Simulation summary

Crystal, Space group, Functional, Remark, Calculated E_gap [eV]
HoAuSn, P63mc, HSE06, 4f levels left out, 0.00